Calculated properties

* tetragonal TiCu2Ag2Se4 [I-42m]: r²SCAN+SOC unit-cell volume (18 atoms) 403.5 Å³
* ZnSiN2 [R3m]: PBE+D3 unit-cell volume (hexagonal axes) 127.4 Å³, number of atoms in the cell 12